First-principles data

The (100) face of VMo4 intermetallic (space group No. 12) (6.3 Å thick) was studied in r²SCAN+SOC, where its density of states within about 0.2 eV of the Fermi level equals 0.819 states/eV per atom.